{"compound": "Pb2NaIO6", "space_group": "No. 205", "method": "r2SCAN meta-GGA", "volume per atom [Å³/atom]": 14}
{"compound": "AgAu3Sn4Sb4", "space_group": "P-43m", "method": "HSE06 hybrid DFT", "volume per atom [Å³/atom]": 26}
{"compound": "chalcopyrite SnBeAs2", "method": "DFT-LDA", "volume per atom [Å³/atom]": 21}
{"compound": "BaY3B4O12", "space_group": "No. 155", "method": "r2SCAN meta-GGA", "volume per atom [Å³/atom]": 13}